Computed values

At the HSEsol level, AsHf4O2Te (space group P-6m2, hexagonal) shows a unit cell volume of 127.5 Å³, a number of formula units Z of 1 and a volume per atom of 15.94 Å³.